Simulation summary

Nb6CN5 [Amm2] by PBEsol -> lowest zone-center optical phonon frequency (negative if imaginary) 191.6 1/cm, electron-phonon coupling strength λ 0.169, electronic mean free path at T = 300 K 17.48 nm
Cr4TaTi [No. 216] by MACE-MPA-0 (machine-learned potential) (remark: without LO-TO splitting) -> highest phonon wavenumber at q = 0 (without LO–TO splitting) 305 1/cm
Pu3ZnTl2O12 [No. 12] by r2SCAN -> splitting between the top valence band and the next same-spin band 0.39 eV
ThCdRb2Se4 [No. 10] by HSE06 -> calculated smallest direct gap 2.58 eV, calculated electronic band gap Eg with SOC included 2.33 eV, calculated smallest direct gap including spin–orbit coupling (SOC) 2.57 eV
GaNi12Ti3 [No. 187] by r2SCAN -> Drude plasma frequency 2.09 eV, Fermi velocity vF (rms) 1.84 ×10⁵ m/s, product of resistivity and mean free path 28.4 ×10⁻¹⁶ Ω m², plasma frequency along the direction where it is lowest 1.90 eV, largest principal plasma frequency 2.18 eV, ρλ product along the best axis 26.6 ×10⁻¹⁶ Ω m²
InRhSc4 [No. 123], at the lattice parameters of Hf4RhIn by MACE-MPA-0 (machine-learned potential) -> lowest zone-center optical phonon frequency (negative if imaginary) 70.54 1/cm
Ta2La2SrN6 [No. 139] by HSE06+SOC -> σ/τ at zero doping and T = 600 K 0.0030 ×10¹⁸ per Ω m s, σ/τ at zero doping and T = 900 K 0.077 ×10¹⁸ per Ω m s
ReSeTe [No. 186] by LDA (remark: doubtful: it includes the strain energy of another functional's geometry) -> formation energy 0.07 eV/atom
CuLa4LiO8 [No. 65], electrons by r2SCAN+SOC (remark: The undoped crystal's own electrons and holes change the coefficient by 10 μV/K or more up to 10¹⁸ per cm³ at 900 K, and the second set's often at heavier doping and lower temperature too. Those values hang on the gap, and on giving electrons and holes the same relaxation time. r2SCAN usually makes a gap too narrow. HSE06 gives these bands a gap of 2.64 eV) -> maximum power factor divided by relaxation time at 300 K 9.3 ×10¹⁰ W/(m K² s), maximum power factor divided by relaxation time at 600 K 18 ×10¹⁰ W/(m K² s), maximum power factor divided by relaxation time at 900 K 24 ×10¹⁰ W/(m K² s)
AgRhS2O8 [No. 12], holes by HSE06+SOC -> maximum power factor divided by relaxation time at 300 K 14 ×10¹⁰ W/(m K² s), maximum power factor divided by relaxation time at 600 K 23 ×10¹⁰ W/(m K² s), maximum power factor divided by relaxation time at 900 K 27 ×10¹⁰ W/(m K² s)
Rb4CuAgP2 [C2/m] by r2SCAN+rVV10 -> formation energy relative to the convex hull 1 meV per atom, E_coh 2.62 eV/atom, density ρ 4.06 g cm⁻³
TaCeLaN4 [No. 63] by r2SCAN shifted to the HSE06 gap -> calculated excess of the optical onset over the energy gap 0.01 eV, direct-transition absorption onset at α = 10 × 10⁴ cm⁻¹ 1.69 eV, direct absorption coefficient at 589 nm 25 per μm, theoretical maximum power conversion efficiency of a 0.5 μm thick solar cell from direct absorption 32.9 %